Calculated properties

With PBE+D3, we obtain for matlockite-type SrFCl (space group #129) a conduction-band effective mass of 0.54 m0.
With r²SCAN+rVV10, we obtain for ThNCl (space group P4/nmm) a conduction-band effective mass of 0.68 m0.
With PBEsol, we obtain for B3 AlP (-1.5% biaxial strain in the (001) plane) a conduction-band effective mass of 0.32 m0.
Calculations on SnGeSiS$_{6}$ (space group #9) (-1% biaxial strain in the (001) plane) with r2SCAN yield a conduction-band effective mass of 0.62 m0.
With PBE+D3(BJ), we obtain for rocksalt AgCl (at 2 GPa) a conduction-band effective mass of 0.26 m0. In the lab, AgCl (Fm-3m) at ambient pressure shows an electron mass of 0.431 m_e (polaron mass, cyclotron resonance).
With PBE+D3, we obtain for B1 NaF (-3% uniaxial strain along [110]) a conduction-band effective mass of 0.56 m0.
Calculations on Rb$_{3}$NbO$_{8}$ (space group #121) with LDA yield a conduction-band effective mass of 1.80 m0.
With PBEsol+D3, we obtain for cubic BaCl2 (space group Fm-3m) (at 2 GPa) a conduction-band effective mass of 0.37 m0.